{"formula": "Ag4IrCu", "sg": "I422", "xc": "r2SCAN", "unit cell volume [Å³]": 202.2, "number of formula units Z": 2}
{"formula": "orthorhombic TiTaSi2", "sg": "No. 71", "xc": "PBE", "cell volume [Å³]": 122.6, "number of atoms in the cell": 8}
{"formula": "rhombohedral ReOs3Si3P", "sg": "No. 146", "xc": "r2SCAN", "volume of the conventional unit cell (hexagonal axes) [Å³]": 329.5, "number of formula units Z": 3, "volume per atom [Å³]": 13.73}
{"formula": "monoclinic P2Se", "sg": "No. 11", "xc": "HSE06+D3(BJ)", "cell volume (Z = 2) [Å³]": 117.0, "volume per atom [Å³]": 19.50}